Simulation summary

crystal; symmetry; system; expt.; functional; result
AgC2N3; Pnma, #62; (010) surface, terminated by AgC2N3 over AgC2N3; -; r2SCAN+rVV10; surface energy 0.19 J/m2
LiSrSb; Pnma; -; -; HSE06; computed E_gap 1.18 eV
ScRhIn2; Cmcm, #63; -; -; r2SCAN; "ε″ (interband, 3 eV) 15; ε″ (interband, 5 eV) 7.2"
kagome LuV6Sn6; -; -; -; r2SCAN; "wavelength at the reflectance minimum 390 nm; R_min at the reflectivity dip 41 %"
Tl4MnSc3Se8; R-3m, #166; -; -; r2SCAN+rVV10; "first-neighbor distance r(Mn–Se) 2.68 Å; first-neighbor distance r(Sc–Se) 2.71 Å; first-neighbor distance r(Tl–Se) 3.21 Å"
URhGa5; P4/mmm, #123; (112) surface, terminated by 2 Ga over URhGa; -; r2SCAN; surface energy 1.39 J/m2
MgCdZn2Se4; I-42m, #121; p-type conduction; -; HSE06+SOC; "thermopower S with 1e+18 carriers/cm³ at 600 K 627 uV/K; thermopower S with 1e+19 carriers/cm³ at 600 K 430 uV/K; thermopower S with 1e+20 carriers/cm³ at 600 K 241 uV/K; thermopower S with 1e+21 carriers/cm³ at 600 K 98 uV/K"
barylite-1O (BaBe2Si2O7); -; -; BaBe2Si2O7 (barylite, Pna21): density 4.046 g/cm³; r2SCAN; "calculated density 4.01 g cm⁻³; energy relative to competing phases -40 meV per atom; cohesive energy Ec 6.37 eV per atom"
Sc3AgAu2; P-3m1, #164; -; -; r2SCAN; "ε″ (interband, 0.5 eV) 76; ε″ (interband, 0.75 eV) 25; ε″ (interband, 1 eV) 11; ε″ (interband, 1.25 eV) 6.9; ε″ (interband, 1.5 eV) 7.0; ε″ (interband, 2 eV) 5.5"
C8H18MnN16O6; P-1, #2; -; -; r2SCAN+rVV10; "Pugh ratio (K/G) 2.36; speed of longitudinal sound waves 4.77 km s⁻¹; transverse speed of sound 2.48 km s⁻¹; Debye sound velocity vD 2.77 km s⁻¹; Debye temperature TD 393 K; glass limit of κ_lat 1.2 W/mK"
Ba3Sc2O6; I4/mmm, #139; p-type conduction; -; HSE06+SOC; maximum power factor per unit relaxation time (PF/τ) for Seebeck magnitudes ≥ 100 μV/K at 300 K 7.2 ×10¹⁰ W/(m K² s)
VNi3Se4; P-43m, #215; Cr dopant on a vanadium site, 1/4 substitution; -; PBEsol; substitution energy E_sub 0.69 eV